Simulation summary

1. tetragonal Ga5N4Sb (space group I-4m2): GGA-PBEsol unit-cell volume 286.8 Å³, number of formula units Z 2